- LaRuGeH (P4/nmm), neutral La vacancy: DFT (r2SCAN) change in net magnetic moment per vacancy 0.00 μB
- NaBa4SiS4 (I-4), neutral S vacancy (V_S): DFT (r2SCAN) change in net magnetic moment per vacancy 0.92 μB